Simulation summary

| Crystal | Space group | Case | Functional | Remark | Result |
|---|---|---|---|---|---|
| TaZrHf2N | No. 123 | - | r2SCAN | - | 400–700 nm absorption cross section per volume of a sphere in water in the small-particle limit 15 μm²/μm³; 700–1350 nm absorption cross section per volume of a sphere in water in the small-particle limit 4.5 μm²/μm³ |
| ZnHg2CdSTe3 | No. 38 | - | HISS | - | calculated band-gap energy 0.6 eV |
| Ga2Au | No. 225 | - | rev-vdW-DF2 | - | elastic stiffness coefficient c33 84.1 GPa; elastic stiffness coefficient c44 21.7 GPa; elastic stiffness coefficient c66 21.7 GPa |
| FeMnWMoV4 | No. 25 | 1/1 superlattice | SevenNet-0 (machine-learned potential) | - | Hill-averaged shear modulus G_H 19.16 GPa; Hill-averaged Young's modulus 55.77 GPa; highest phonon frequency at q = 0 for the cell used in the calculation 240.4 cm⁻¹; Poisson's ratio (Hill) 0.455; aggregate compressional wave velocity V_P 5.008 km s⁻¹; v_t (polycrystal) 1.434 km s⁻¹ |
| Ti3Zr3Ge2As | No. 189 | -1% (0001) biaxial strain | HSE06 | - | N(E) within ~0.2 eV of E_F 0.196 states/eV per atom; strain energy per atom 2.895 meV atom⁻¹; average in-plane normal stress (+ tensile, − compressive) -2.750 GPa |
| amorphous (HfO$_2$)$_{0.958}$(Ta$_2$O$_5$)$_{0.042}$ | - | - | r2SCAN with HSE06's shift | a learned potential made the glass | calculated Tauc gap energy E_T 5.074 eV; refractive index (633 nm) 2.118 |
| Al8Cr2Mo | No. 12 | (113) surface | r2SCAN | - | E_surf 1.3 J m⁻² |
| Cmcm CaAg(001) on I4/mmm Ba2ZrO4(001) | - | - | r2SCAN+rVV10 with HSE06 band edges | this method failed a lab check: a barrier's change between two metals on one substrate | n-type SBH 0.384 eV; p-type SBH 4.23 eV |